Simulation summary

- CaNi3In2 in P6/mmm: PBEsol frequency of the lowest Γ-point optical mode (negative values denote imaginary frequencies) -83.93 cm^-1
- Gd3Pt2In3 in P-62m: SevenNet-0 (machine-learned potential) frequency of the lowest Γ-point optical mode (negative values denote imaginary frequencies) 54.01 cm^-1
- wolframite-type GaTaO4 in P2/c, +2.4% biaxial strain in the (001) plane, other dimensions held: r2SCAN frequency of the lowest Γ-point optical mode (negative values denote imaginary frequencies) 105.9 cm^-1
- D022 MoNi3 in I4/mmm, No. 139: HSE06 frequency of the lowest Γ-point optical mode (negative values denote imaginary frequencies) 192.3 cm^-1
- BaBi2S4 in R-3m: r²SCAN+rVV10 frequency of the lowest Γ-point optical mode (negative values denote imaginary frequencies) 26.87 cm^-1
- orthorhombic perovskite bismuth indate in Pna2_1, No. 33: PBEsol frequency of the lowest Γ-point optical mode (negative values denote imaginary frequencies) 63.94 cm^-1
- Br2Cl4Cs2Se in I4/mmm, No. 139: WC frequency of the lowest Γ-point optical mode (negative values denote imaginary frequencies) 41.68 cm^-1
- ordered Ba0.5Ca0.5Y2 in P4/mmm, No. 123: HSEsol frequency of the lowest Γ-point optical mode (negative values denote imaginary frequencies) -27.52 cm^-1
- elemental sulfur in Cmme, No. 67: HSE06+D3 frequency of the lowest Γ-point optical mode (negative values denote imaginary frequencies) -37.15 cm^-1
- SnTaV in Imma, No. 74: PBEsol frequency of the lowest Γ-point optical mode (negative values denote imaginary frequencies) 30.10 cm^-1
- Ge2Si2TaTi in C2, No. 5: PBEsol frequency of the lowest Γ-point optical mode (negative values denote imaginary frequencies) 124.3 cm^-1, e-ph coupling constant 0.247, electronic mean free path ℓ at 300 K 15.19 nm
- Ca2Au in Cmce, +0.5% uniaxial strain along [100]: PET-OMat-S (machine-learned potential) frequency of the lowest Γ-point optical mode (negative values denote imaginary frequencies) 10.79 cm^-1
- SnPbInI7 in Cm: PET-OMAD-S (machine-learned potential) frequency of the lowest Γ-point optical mode (negative values denote imaginary frequencies) 13.97 cm^-1
- HfO10Ta2W in P4mm, No. 99, [110]–[001] shear strain: +3.6%: PBEsol frequency of the lowest Γ-point optical mode (negative values denote imaginary frequencies) 28.62 cm^-1
- Cd2CuInSe4 in Cm, No. 8: r2SCAN frequency of the lowest Γ-point optical mode (negative values denote imaginary frequencies) 36.67 cm^-1
- S4Se2Sn3 in C2/m, No. 12, uniaxially strained by -1.5% along [010]: PET-MAD-S 1.6+D3(BJ) (machine-learned potential) frequency of the lowest Γ-point optical mode (negative values denote imaginary frequencies) 52.22 cm^-1